Calculated properties

trigonal lanthanum iridium cobalt oxide LaIrCoO₆ (space group P312) by DFT (PBEsol) (remark: other calculations of this phase find no net moment) → net moment 2.58 μB/formula unit
Ca2InN (space group Cmcm) by r2SCAN meta-GGA → net moment 0.00 μB/formula unit
triclinic copper tin fluoride CuSnF₆ (space group P-1) by DFT (PBEsol) (remark: other calculations of this phase find no net moment) → net moment 1.00 μB/formula unit
orthorhombic cobalt copper oxide CoCuO₄ (space group Cmmm) by revTPSS (remark: another spin order may be lower) → net moment 2.27 μB/formula unit
orthorhombic barium aluminum tantalum oxide BaAlTaO₅ (space group Cmce) by r2SCAN meta-GGA → net moment 0.00 μB/formula unit
tetragonal PtCuAl₄ intermetallic (space group P4/mmm) by r2SCAN meta-GGA → net moment 0.00 μB/formula unit
monoclinic europium cadmium bromide EuCdBr₄ (space group P2/m) by r²SCAN+rVV10 (remark: the magnetic order is undecided) → net moment 7.00 μB/formula unit
K2S2 (space group P-62m) by r²SCAN+rVV10 → net moment 0.00 μB/formula unit
rhombohedral rubidium cadmium phosphide RbCd₄P₃ (space group R-3m) by r²SCAN+rVV10 → net moment 0.00 μB/formula unit
Sr2YTaO6 (space group I4/m) by r²SCAN+rVV10 → net moment 0.00 μB/formula unit
orthorhombic hafnium titanium nickel phosphide HfTiNi₂P₂ (space group Pmn2₁) by r2SCAN meta-GGA → net moment 0.00 μB/formula unit
CsScMnCl6 (space group P312) by MS1 → net moment 5.00 μB/formula unit
tetragonal CdCoOS (space group P4/nmm) by DFT (PBEsol) (remark: another spin order may be lower) → net moment 0.93 μB/formula unit
orthorhombic cesium lithium neptunium selenide CsLiNp₂Se₄ (space group Cmcm) by r²SCAN+rVV10 → net moment 0.00 μB/formula unit
rhombohedral RbNpSeS (space group R3m) by r²SCAN+rVV10 → net moment 4.0 μB/formula unit
Sc5Ge2Se2 (space group Cmce) by r²SCAN+rVV10 → net moment 2.30 μB/formula unit
trigonal zinc nickel cobalt fluoride ZnNiCoF₆ (space group P-31c) by r²SCAN+U → net moment 1.00 μB/formula unit
orthorhombic iron nickel boride FeNi₂B (space group Pnma) by DFT (PBEsol) → net moment 2.73 μB/formula unit
tetragonal CoNi₇ intermetallic (space group I4/mmm) by vdW-DF2 (remark: another spin order may be lower) → net moment 5.74 μB/formula unit
hexagonal nickel tin arsenide Ni₄SnAs₃ (space group P-6m2) by r2SCAN meta-GGA → net moment 0.00 μB/formula unit
Ca2NiN2 (space group I4/mmm) by r²SCAN+rVV10 → net moment 0.00 μB/formula unit
monoclinic CoWO₃(BO₃) (space group C2/m) by r²SCAN+U (remark: the magnetic order is undecided) → net moment 0.00 μB/formula unit
tetragonal titanium niobium oxide TiNbO₄ (space group I-4m2) by DFT (PBEsol) → net moment 0.66 μB/formula unit
monoclinic indium osmium oxide InOsO₄ (space group P2₁/c) by r2SCAN meta-GGA → net moment 0.00 μB/formula unit